First-principles data

* BaPbHf2O6 (Pmm2): DFT (PBEsol) volume of the unit cell 143.1 Å³, number of formula units Z 1
* HfSe (R-3m): rev-vdW-DF2 volume of the unit cell (hexagonal axes) 283.9 Å³, number of formula units Z 6
* NaIrS2 (R-3m): DFT (r2SCAN) volume of the unit cell (hexagonal axes) 213.0 Å³, number of atoms in the cell 12
* Na21Sr2O(CN2)11(NH2) (P1): r2SCAN+rVV10 volume of the unit cell 777.0 Å³, number of atoms in the cell 60
* SiGe (P63/mmc): DFT (LDA) volume of the unit cell 68.91 Å³, number of formula units Z 2
* Ca2Pd2Cu (Immm): DFT (r2SCAN) volume of the unit cell (Z = 2) 205.3 Å³
* PbTb5Te4 (I4/m): r2SCAN+rVV10 volume of the unit cell (Z = 2) 589.8 Å³, volume per atom 29.49 Å³
* Sc4Ni2PtAu (R-3m): DFT (r2SCAN) volume of the unit cell (hexagonal axes) 412.3 Å³, number of formula units Z 3
* AgCuZn2 (Pmm2): DFT (PBEsol) volume of the unit cell 55.32 Å³, number of atoms in the cell 4
* BaAgSi3 (I4mm): r2SCAN+SOC volume of the unit cell (Z = 2) 209.9 Å³
* CuTePSe (R3m): DFT (PBEsol) volume of the unit cell (hexagonal axes) 283.5 Å³, number of formula units Z 3
* AlB5N6 (P-62m): r2SCAN+rVV10 volume of the unit cell (12 atoms) 113.9 Å³